Compound, Symmetry, Theory, Volume of the conventional unit cell (12 atoms) [Å³]
NaAlI4, I-4, r2SCAN+rVV10, 522.1